DFT (r2SCAN) predicts that ScAlTeO6 [P321, no. 150] has a shear elastic modulus of 97 GPa and a Young's modulus of 249 GPa.

DFT (r2SCAN) gives MgAg2Ga6 intermetallic [P21/c, no. 14] a density of states at the Fermi energy of 0.32 per eV per atom.

hybrid DFT (HSE06) gives BiP (bismuth phosphide) [C2/m, no. 12] a calculated band gap in the presence of spin-orbit coupling of 0.00 eV.

r2SCAN+rVV10 shifted to the HSE06 gap predicts that KTlB2Cl8 [R-3, no. 148] has a static refractive index n(0) of 1.75, a high-frequency dielectric constant of 3.06, a n at 589 nm of 1.77, a Δn (long-wavelength limit) of 0.000, a birefringence at 589 nm of 0.001 and an Abbe number (νd) of 42.

r2SCAN with the coupling to phonons gives La3Rh9SiB5 [P-6m2, no. 187] (spin-orbit: if heavy) a Sommerfeld coefficient γ (r2SCAN, SOC-corrected where applicable) of 24.61 mJ/(mol K²).

r2SCAN+U gives KFePdO4 (potassium iron palladium oxide) [P2/m, no. 10] a shear elastic modulus of 42.1 GPa, a Young's modulus of 108 GPa, a Poisson ratio (ν) of 0.28, a ρ_calc of 4.42 g/cm^3, an incompressibility K of 74.4 GPa and a universal anisotropy factor AU of 2.4.

DFT (r2SCAN) gives NaCl-type RaO (110) (t_film = 4.0 Å) a γ_surf of 0.47 J/m².

r2SCAN+U gives K3Na3PuI8 (potassium sodium plutonium iodide) [R-3m, no. 166] a site-projected magnetic moment of Pu of 5.70 μB.

DFT (r2SCAN) predicts that Cr2As (chromium arsenide) [P-62m, no. 189] has a magnetic moment of 0.27 μ_B/atom.

AM05 gives Sr2S3 [P-1] a formation energy of -1.53 eV atom⁻¹.

DFT (PBEsol) gives Sn5C3 (tin carbide) [R3m, no. 160] a cell volume per atom of 20.0 Å³/atom.

DFT (r2SCAN) gives Mg4ZrAg intermetallic [P4/mmm, no. 123] a principal component of the electric field gradient at the zirconium site of 5.32 ×10²¹ V/m², a Zr quadrupolar asymmetry parameter ηQ of 0.00, a Zr quadrupolar coupling magnitude of 22.6 MHz, a highest zero-field quadrupole resonance frequency of the Zr nuclei of 6.79 MHz, a principal component of the electric field gradient at the silver site of -0.92 ×10²¹ V/m² and an Ag quadrupolar asymmetry parameter ηQ of 0.00.